Calculated properties

## Nb2CoIr [P4/mmm]
rVV10 results
unit-cell volume: 62.77 Å³
number of formula units Z: 1